Formula; Space group; System; Theory; Result
La6Al2Ge; #189; -; r²SCAN; "principal component of the electric field gradient at the aluminum site 1.13 ×10²¹ V/m²; Al quadrupolar asymmetry parameter η_Q 0.00; absolute value of the nuclear quadrupole coupling constant of aluminum 3.99 MHz; frequency of the uppermost Al NQR line 1.20 MHz; principal component of the electric field gradient at the germanium site -2.34 ×10²¹ V/m²; Ge quadrupolar asymmetry parameter η_Q 0.00"
RbLi2(IO3)3; #14; -; r²SCAN; "nearest-neighbour I–O distance 1.80 Å; nearest-neighbour Li–O distance 1.91 Å; nearest-neighbour Rb–O distance 2.91 Å"
Rb2NbPdS4; #70; -; HSE; maximum absolute local magnetic moment on Pd (atomic-sphere integration) 0.44 Bohr magnetons
PtIn6Ge2O9; #225; point defect O_i; r2SCAN with HSE06 band edges; "(0/1−) defect level above the top of the valence band 1.59 eV; (0/1−) defect level below the bottom of the conduction band 0.96 eV"